Computed values

C₅H₄O₃N₂ (Cmc2₁)
functional: r2SCAN+rVV10
E_hull: 159 meV per atom
cohesive energy of the solid: 5.21 eV atom⁻¹
crystallographic density Dx: 1.84 g/cm3

amorphous Pb–Zr–O (20 at.% Pb, 20 at.% Zr and 60 at.% O)
functional: r2SCAN+rVV10
remark: a learned potential made the glass
isochoric specific heat capacity from harmonic phonons at 500 K: 0.332 J g⁻¹ K⁻¹
isochoric specific heat capacity from harmonic phonons at 600 K: 0.340 J g⁻¹ K⁻¹

amorphous Al–Si–Mg–Sr–O (16.6 at.% Al, 10.5 at.% Si, 7.7 at.% Mg, 5.7 at.% Sr and 59.4 at.% O)
functional: r2SCAN+rVV10
remark: a learned potential made the glass
electronic dielectric constant: 2.64
total static dielectric constant: 7.97

BaTa₂O₆ (P3̄1m), point defect K_Ba
functional: DD-RSH-CAM
E(+1/0) - E_VBM: 1.89 eV
donor ionization energy (+1/0): 5.73 eV
acceptor ionization energy (0/-1): 1.96 eV
E_CBM - E(0/-1): 5.67 eV

Sr₂InAlTe₅ (Cmc2₁)
functional: r2SCAN+rVV10
E_hull: 42 meV per atom
cohesive energy of the solid: 3.68 eV atom⁻¹
crystallographic density Dx: 5.37 g/cm3
formation enthalpy with spin-orbit coupling: -1.142 eV atom⁻¹

BaSrAgSb (F4̄3m)
functional: HSE06 hybrid DFT
volume: 34.1 Å³ per atom

Hf3SiO8 (I-42m), (001) surface, ending in 2 O over 2 Hf, from the bulk band edges
functional: HSE06 hybrid DFT
surface EA: 2.55 eV

Rb₆O₂Se (C2/m)
functional: r2SCAN+rVV10
volume: 36.9 Å³ per atom

Pt₂Ge(101̄0) (P6̄2m)/Fe(110) (Im3̄m) stack
functional: r2SCAN+rVV10
work of interfacial separation: 4.11 J/m²
minimum distance across the interface d_min: 2.47 Å
contact potential difference: 0.00162 eV

SrCuIn₃ (I4mm)
functional: r2SCAN meta-GGA
stiffness coefficient c11: 91.0 GPa
stiffness coefficient c12: 19.3 GPa
stiffness coefficient c13: 44.8 GPa
stiffness coefficient c33: 80.1 GPa
stiffness coefficient c44: 29.7 GPa
stiffness coefficient c66: 27.8 GPa

Ag₂Mo₂O₇ (P1̄)
functional: GW (G0W0 from r2SCAN)
quasiparticle renormalization factor Z at the VBM: 0.73
spectral weight of the quasiparticle peak at the CBM: 0.76

MgZnSeTe (R3m)
functional: GGA-PBEsol
elastic stiffness c13: 30.66 GPa
elastic stiffness c33: 79.35 GPa
elastic stiffness c44: 14.37 GPa
polycrystalline Poisson's ratio ν (Hill average): 0.335
longitudinal sound speed in the polycrystalline material: 4.019 km/s
polycrystalline transverse sound velocity: 2.004 km/s

SrCu4Ga4 (I4/m)
functional: r2SCAN meta-GGA
width of the hyperbolic frequency range: 0.00 eV
average imaginary part of the interband relative permittivity (800–2500 nm): 40

Ba3Cu2Ge4 (C2/m)
functional: r2SCAN meta-GGA
stiffness coefficient c11: 85.8 GPa
stiffness coefficient c12: 30.8 GPa
stiffness coefficient c13: 30.6 GPa
stiffness coefficient c22: 92.0 GPa
stiffness coefficient c23: 33.3 GPa
stiffness coefficient c33: 89.9 GPa

6H-SiC (P6₃mc), point defect V_C, Wyckoff position 2b at (1/3, 2/3, 0.04)
functional: DD-RSH-CAM
remark: further charges may be stable
emission bandwidth at 300 K for hole capture by a center of charge +1: 0.50 eV

amorphous Zr76Ta24 oxide
functional: r2SCAN+rVV10
remark: a learned potential made the glass
isochoric specific heat capacity from harmonic phonons at 500 K: 0.471 J g⁻¹ K⁻¹
isochoric specific heat capacity from harmonic phonons at 600 K: 0.487 J g⁻¹ K⁻¹